First-principles data

With PBEsol, we obtain for Pb2Bi2AsPO10 (P1) a conventional cell volume (16 atoms) of 249.0 Å³.